Task: estimate the Ziman's formula (on r2SCAN's electron-phonon coupling, with PBEsol's spin-orbit correction) result for SrPd2Au4 [I4/mmm].
Answer: rise of the phonon-limited resistivity with temperature at 300 K in r2SCAN, with any correction for spin-orbit coupling 0.344 % per K

Q: What does Ziman's formula (on r2SCAN's electron-phonon coupling, with PBEsol's spin-orbit correction) give for SrIrP [P213]?
A: The rise of the phonon-limited resistivity with temperature at 300 K in r2SCAN, with any correction for spin-orbit coupling is 0.381 % per K.